DFT results

Q: What does r²SCAN+rVV10 give for HfPtGe [Pnma, #62]?
A: The cell volume is 199.4 Å³ and the number of formula units Z is 4.

Q: What does r2SCAN give for Ca2MgAsN [P4/mmm]?
A: The cell volume V is 95.76 Å³ and the number of atoms in the cell is 5.

Q: What does PET-OMat-S (machine-learned potential) give for Sn2GeSi5 [P3m1]?
A: The unit cell volume is 195.4 Å³ and the number of formula units Z is 1.

Task: estimate the PBEsol result for Ni<sub>2</sub>GaS<sub>3</sub> [Cm, #8].
Answer: unit cell volume (24 atoms) 386.7 Å³

Q: What does PBEsol give for KLaPbF<sub>6</sub> [P3, #143]?
A: The unit-cell volume (Z = 1) is 138.0 Å³.

Task: estimate the PBEsol result for Rh10SnGe5 [Pm].
Answer: unit cell volume (16 atoms) 226.6 Å³

Q: What does r2SCAN give for CaSc2In3 [P4/mmm]?
A: The conventional cell volume is 145.1 Å³, the number of atoms in the cell is 6 and the volume per atom is 24.18 Å³.

Q: What does PBEsol give for PbSi<sub>2</sub>N<sub>4</sub> [Pm, #6]?
A: The conventional cell volume (14 atoms) is 170.2 Å³.

Task: estimate the PET-OMat-S (machine-learned potential) result for Ca<sub>2</sub>Ag [P-62m, #189].
Answer: unit cell volume (9 atoms) 279.3 Å³

Task: estimate the r²SCAN+rVV10 result for AgInTeSe [Cc].
Answer: unit cell volume (16 atoms) 486.2 Å³

Q: What does PET-OMAD-S (machine-learned potential) give for α-NaS?
A: The cell volume is 265.8 Å³, the number of atoms in the cell is 12 and the volume per atom is 22.15 Å³.

Task: estimate the r2SCAN result for ZnGa<sub>2</sub>O<sub>4</sub> [Imma, #74].
Answer: volume of the unit cell (28 atoms) 287.3 Å³

Q: What does GFN1-xTB (tight binding) give for B<sub>4</sub>N<sub>3</sub>P [Pmm2, #25]?
A: The cell volume is 80.87 Å³, the number of atoms in the cell is 8 and the volume per atom is 10.11 Å³.

Task: estimate the r²SCAN+rVV10 result for Ag<sub>2</sub>TiTe<sub>3</sub> [C2/m, #12].
Answer: cell volume (Z = 4) 627.8 Å³

Task: estimate the r²SCAN+U result for Rb<sub>2</sub>MnV<sub>2</sub>O<sub>7</sub> [P4<sub>2</sub>/mnm, #136].
Answer: volume of the unit cell (Z = 4) 874.1 Å³ and volume per atom 18.21 Å³

Task: estimate the r²SCAN+rVV10 result for TbNbO4 [P2/c].
Answer: cell volume 146.5 Å³, number of atoms in the cell 12 and volume per atom 12.21 Å³

Q: What does optPBE-vdW give for Fr<sub>5</sub>CuO<sub>2</sub>Se [P4/mmm, #123]?
A: The unit cell volume is 356.6 Å³ and the number of atoms in the cell is 9.

Task: estimate the r²SCAN+rVV10 result for Co<sub>2</sub>ZrGe<sub>2</sub> [I4/mmm, #139].
Answer: unit cell volume (10 atoms) 142.5 Å³ and volume per atom 14.25 Å³

Q: What does r2SCAN give for Sc<sub>4</sub>CoZn [F-43m, #216]?
A: The unit cell volume is 1862 Å³, the number of formula units Z is 16 and the volume per atom is 19.40 Å³.

Q: What does r2SCAN give for perovskite CdTcO<sub>3</sub>?
A: The volume of the unit cell is 228.6 Å³, the number of formula units Z is 4 and the volume per atom is 11.43 Å³.

Q: What does r²SCAN+rVV10 give for ScZr<sub>5</sub>ZnSb [C2, #5]?
A: The cell volume is 711.0 Å³ and the number of formula units Z is 4.

Q: What does PBEsol give for L12 LaSn<sub>3</sub> [Pm-3m, #221]?
A: The cell volume (4 atoms) is 107.9 Å³ and the volume per atom is 26.97 Å³.

Task: estimate the r2SCAN result for Ni3Sn [P63/mmc].
Answer: cell volume V 100.3 Å³, number of atoms in the cell 8 and volume per atom 12.53 Å³

Task: estimate the r2SCAN result for Hf<sub>3</sub>Rh<sub>5</sub> [Pbam, #55].
Answer: volume of the unit cell 257.9 Å³ and number of formula units Z 2

Task: estimate the rVV10 result for ZrTeFI [Pm].
Answer: unit-cell volume (8 atoms) 205.8 Å³

Task: estimate the PET-OMat-S (machine-learned potential) result for MgSiN<sub>2</sub> [Ima2, #46].
Answer: volume of the conventional unit cell 192.1 Å³, number of atoms in the cell 16 and volume per atom 12.01 Å³

Q: What does PBEsol+U give for PbP<sub>2</sub>O<sub>6</sub> [C2/m, #12]?
A: The unit cell volume is 259.8 Å³ and the number of formula units Z is 2.

Task: estimate the r2SCAN result for CrPb [P21].
Answer: cell volume V 180.3 Å³ and number of atoms in the cell 8

Q: What does r²SCAN+U give for NiCr<sub>2</sub>ZrO<sub>6</sub> [P2<sub>1</sub>/c, #14]?
A: The unit cell volume is 400.4 Å³ and the number of formula units Z is 4.

Q: What does r²SCAN+rVV10 give for KInSb [P-3m1, #164]?
A: The unit-cell volume is 216.1 Å³ and the number of atoms in the cell is 6.

Q: What does SevenNet-0 (machine-learned potential) give for Sr2ZrTiO6 [P4/mmm]?
A: The unit cell volume is 135.2 Å³ and the number of formula units Z is 1.

Task: estimate the MACE-MPA-0 (machine-learned potential) result for SrSi<sub>2</sub> [I4/mmm, #139].
Answer: unit cell volume 168.8 Å³ and number of atoms in the cell 6